DFT results

With r²SCAN, we obtain for CuSi₂BN₄ (#121) a density ρ of 4.57 g/cm^3, an energy above the convex hull of competing phases of 230 meV atom⁻¹ and a cohesion energy of 5.69 eV/atom.

With r²SCAN, we obtain for FeSi2 (Fm-3m) a density ρ of 4.80 g/cm^3, an energy above the convex hull of competing phases of 205 meV atom⁻¹, a cohesion energy of 4.75 eV/atom and a total DOS at the Fermi energy of 0.76 per eV per atom. Experiment gives FeSi2 (β, orthorhombic, Cmce) a density of 4.93 g/cm³ (X-ray).

With PBEsol, we obtain for CaAlAs (#139) a density ρ of 3.75 g/cm^3 and a total DOS at the Fermi energy of 0.41 per eV per atom.

Calculations on paraelectric hexagonal YMnO₃ (#194) with r²SCAN+U yield a density ρ of 5.10 g/cm^3. Experiment gives YMnO3 (hexagonal, P63cm) a density of 5.14 g/cm³ (single crystal).